Simulation summary

When α-NaMnO₂ is calculated with r2SCAN+U+rVV10, the volume of the conventional unit cell is 85.12 Å³, the number of atoms in the cell is 8 and the volume per atom is 10.64 Å³.
When Sc2ZrZn (P4mm) is calculated with DFT (PBEsol), the volume of the conventional unit cell is 82.86 Å³ and the number of atoms in the cell is 4.